Calculated properties

Task: estimate the r2SCAN+Gutzwiller result for Sc2TiCoPd8 (space group P4/mmm).
Answer: m*/m_band (Gutzwiller approximation) 1.02